Simulation summary

Hf<sub>2</sub>Sn<sub>2</sub>S<sub>5</sub>Se<sub>3</sub> (space group #6), As-for-S substitution (AsS) (site 2 of 5), 1 out of 10 / DFT-LDA (remark: doubtful: it includes the strain energy of another functional's geometry) / substitution energy 2.63 eV
RbAuZnS<sub>2</sub> (space group #12), Br-for-S substitution (BrS), 1 out of 12 / DFT-LDA (remark: doubtful: it includes the strain energy of another functional's geometry) / substitution energy 1.22 eV
Zn<sub>2</sub>Mo<sub>3</sub>O<sub>8</sub> (space group #186), Cr-for-Zn substitution (CrZn) (4-fold site), 1 out of 4 / DFT (PBEsol) (remark: doubtful: this method may have relaxed the cell to another structure than the given one) / substitution energy 0.67 eV
L11-ordered AuCu, Pt-for-Au substitution (PtAu), 1 out of 16 / r2SCAN+rVV10 / substitution energy -0.35 eV